According to DFT-r2SCAN, trigonal Y2Sc4S9 [P-3c1, #165] has a distance to the next valence band of 0.00 eV.
According to r²SCAN + spin-orbit coupling, n-type conduction in trigonal Li3LaBi2 [P-3m1, #164] (remark: The undoped crystal's own electrons and holes change the coefficient by 10 μV/K or more up to 10¹⁹ per cm³ at 300 K, up to 10²⁰ at 600 K and up to 10²⁰ at 900 K, and the second set's often at heavier doping and lower temperature too. Those values hang on the overlap, and on giving electrons and holes the same relaxation time. r2SCAN can close a real gap. HSE06 gives these bands no gap) has a Seebeck coefficient at 900 K (doping 1e+18 per cm³) of -7 μV/K, a Seebeck coefficient at 900 K (doping 1e+19 per cm³) of -17 μV/K, a Seebeck coefficient at 900 K (doping 1e+20 per cm³) of -95 μV/K and a Seebeck coefficient at 900 K (doping 1e+21 per cm³) of -116 μV/K.
According to DFT-r2SCAN, LaNi2Si2 [I4/mmm] (remark: doubtful) has a lowest optical phonon at the zone centre (negative if imaginary) of 91.30 cm⁻¹.
According to DFT-r2SCAN, cubic Ti4Zn2O [Fd-3m, #227] has a states at the Fermi level of 0.52 per eV per atom.